Calculated properties

Crystal; Space group; Theory; Result
HgBe4S5; I-4m2, tetragonal; DFT-PBEsol; "cell volume V 320.0 Å³; number of formula units Z 2"
Nb2CSi; Pmn21, orthorhombic; DFT-r2SCAN; "cell volume V 115.5 Å³; number of formula units Z 2"
MgZr; P4/nmm, tetragonal; DFT-r2SCAN; cell volume V (Z = 2) 92.05 Å³
LaAlO3; Imma, orthorhombic; PET-MAD-S 1.6+D3(BJ) (machine-learned potential); "cell volume V 213.6 Å³; number of atoms in the cell 20"